Computed values

r2SCAN run on HgAl(CO₃)₂ in R3̄ finished: conventional cell volume (hexagonal axes) = 342.6 Å³, number of formula units Z = 3, volume per atom = 11.42 Å³
r2SCAN run on PbAlO(AsO₄) in C2/c finished: conventional cell volume = 396.2 Å³, number of atoms in the cell = 32, volume per atom = 12.38 Å³
PBE run on ZrFe6Ge6 in P6/mmm finished: conventional cell volume = 179.8 Å³, number of atoms in the cell = 13, volume per atom = 13.83 Å³
PBEsol run on Cd₅Zn₂Se₇ in R3m finished: conventional cell volume (hexagonal axes) = 1114 Å³, number of formula units Z = 3